First-principles data

r2SCAN predicts that Ag3Al4 (Imm2) has a theoretical bandgap of 0.00 eV. r2SCAN predicts that YTi2Pt2In3 (Amm2) has a density of states at the Fermi energy of 0.39 per eV per atom. r2SCAN+rVV10 gives SnSb2Te4 (R-3m) an asymmetry parameter of the electric field gradient at Sn of 0.00. SCAN+rVV10 gives RbH2I (Pmmn) a V/N of 26.9 Å³ per atom.